First-principles data

Q: What does r2SCAN+rVV10 give for TiCu3LiS4 in P-43m?
A: The cohesive energy is 4.43 eV per atom.

Q: What does r2SCAN+rVV10 give for diamond cubic elemental silicon?
A: The cohesive energy is 4.82 eV per atom.
In the lab, it shows a cohesive energy of 450 kJ/mol (enthalpy of sublimation).